Simulation summary

compound  symmetry  theory  volume of the unit cell [Å³]  number of atoms in the cell
Co2BaSi2  I4/mmm  PBE  188.1  10